Calculated properties

Within r²SCAN+rVV10 shifted to the HSE06 gap, UBr3Cl in C2/m is found to have a refractive index n (λ → ∞) of 1.94, an ion-clamped dielectric constant of 3.76, a refractive index n (λ = 589 nm) of 2.01, a birefringence in the long-wavelength limit of 0.105, a birefringence at 589 nm of 0.127 and a direct optical absorption onset E_onset at 1 μm⁻¹ of 2.82 eV.

rhombohedral Ge3As2Te6 in No. 166 was studied in r²SCAN+rVV10, where its As 4p orbital occupancy per atom equals 3.0, its occupied As 4p band center relative to the valence band maximum equals -4.37 eV, its Te 5s orbital occupancy per atom equals 1.8, its occupied Te 5s band center relative to the valence band maximum equals -11.47 eV, its Te 5p orbital occupancy per atom equals 4.1 and its occupied Te 5p band center relative to the valence band maximum equals -3.10 eV.

PbCuAsS3 in Pmn21 was studied in revPBE, where its ion-clamped dielectric constant equals 8.42.

Zn3P2S8 in P-4n2 was studied in r2SCAN meta-GGA, where its wavenumber shift per unit pressure of the highest-lying mode equals 5.0 cm-1/GPa, its mode Grüneisen parameter of the highest-frequency phonon equals 0.32, its lowest Grüneisen parameter among modes from 50 cm-1 upward equals -0.2 and its K equals 40 GPa.

K4Fe2O5 in P21/c was studied in r2SCAN meta-GGA, where its critical temperature for antiferromagnetic order equals 348 K, its MFA critical temperature Tc equals 1020 K and its Curie–Weiss θ equals -1010 K.

rhombohedral MgCN2 in No. 166 (-2.4% uniaxial deformation along [11-20]) was studied in HSE06 hybrid DFT, where its cell volume per atom equals 11 A^3/atom.

NiAuIn in Imma (+2% uniaxial strain along [010]) was studied in r2SCAN meta-GGA, where its a-axis length equals 5.517 Å, its cell length b equals 6.773 Å, its unit-cell parameter c equals 5.915 Å, its density equals 11.13 g/cc, its nearest-neighbor distance averaged over all atoms equals 2.637 Å and its smallest first-neighbour distance of nickel equals 2.637 Å.

hexagonal SmZnTl in No. 194 was studied in r2SCAN meta-GGA, where its absorption cross section per unit volume of a small sphere in water from 400 to 700 nm equals 16 μm²/μm³ and its absorption cross section per unit volume of a small sphere in water from 700 to 1350 nm equals 5.6 μm²/μm³.

Sn(Sb) in monoclinic Cs3Al2Sb3 in No. 11 (at (0.32, 0.25, 0.46) on a 2e lattice site) was studied in r²SCAN+rVV10 with HSE06 band edges, where its number of unpaired electrons per defect of charge +1 equals 0.00, its number of unpaired electrons per defect of charge 0 equals 1 and its number of unpaired electrons per defect of charge -1 equals 0.00.

Within r²SCAN+rVV10, hexagonal NaHgSb in No. 186 is found to have an enthalpy of formation of -0.3 eV atom⁻¹.

monoclinic GaBr2I in No. 12 (P = 4 GPa) was studied in optB88-vdW, where its calculated smallest valence-to-conduction band gap at the same k-point equals 2.625 eV.

Within r²SCAN+rVV10, a monoclinic C15H10AgN5O4(0 0 1) slab in No. 4 (terminated by H (out of CH) over H, C, C (out of CH) and H, from the bulk band edges) is found to have a surface ionization potential (IP) of 5.1 eV.

Within optB86b-vdW, tetragonal CaInN in No. 129 is found to have a cell volume per atom of 18 A^3/atom.

orthorhombic BiGa2AlN4 in No. 40 was studied in optB88-vdW (remark: doubtful: it includes the strain energy of another functional's geometry), where its enthalpy of formation equals -0.4 eV atom⁻¹.

In experiments on HfO2 (amorphous), the band gap is 5.7 eV (electron energy loss spectroscopy). Within r²SCAN+rVV10, cubic HfO2 is found to have a calculated band-gap energy of 4.3 eV.

Within r2SCAN meta-GGA, tetragonal Ta2FePt in No. 123 is found to have an enthalpy of formation of -0.3 eV atom⁻¹.

Within r2SCAN meta-GGA, an orthorhombic CeMnFeB6(1 1 1) slab in No. 55 is found to have a surface energy per unit area of 2.2 J/m^2.

Within r2SCAN meta-GGA, tetragonal TaPd5Au2 in No. 139 is found to have a Ta 5d orbital occupancy per atom of 3.6, a band center ε_5d − EF of occupied Ta states of -3.56 eV, a Pd 4d orbital occupancy per atom of 9.3, a band center ε_4d − EF of occupied Pd states of -3.22 eV, an Au 5d orbital occupancy per atom of 9.7 and a band center ε_5d − EF of occupied Au states of -4.21 eV.

Within r2SCAN meta-GGA, beta-VO(PO4) is found to have a net magnetic moment μ of 0.0 μ_B/atom.

triclinic MgCoSn2V3(PO4)6 in No. 1 was studied in r²SCAN+U, where its VB effective density of states at 300 K equals 9e+20 cm⁻³, its energy offset ΔE to the next same-spin valence band equals 0.03 eV and its energy distance to the opposite-spin VBM equals 1.15 eV.

Within r2SCAN meta-GGA, a tetragonal BaIrGe3(0 0 1) slab in No. 107 (terminated by a half-occupied layer of Ba over Ge) is found to have a work function of 2.2 eV.

Ba2CuSb in Fm-3m was studied in r²SCAN+rVV10, where its net magnetic moment μ equals 0.0 μ_B/atom.

LiZn2InSeS3 in Pmn21 was studied in r²SCAN+rVV10, where its net magnetic moment μ equals 0.0 μ_B/atom.

monoclinic KPd2Bi2 in No. 12 was studied in r²SCAN+rVV10, where its electric field gradient (EFG) Vzz at potassium nuclei equals -1.61 ×10²¹ V/m², its EFG asymmetry parameter η at the K site equals 0.32, its magnitude of CQ(K) equals 2.35 MHz, its position of the highest-frequency peak in the potassium NQR spectrum equals 1.20 MHz, its electric field gradient (EFG) Vzz at palladium nuclei equals -4.80 ×10²¹ V/m² and its EFG asymmetry parameter η at the Pd site equals 0.98.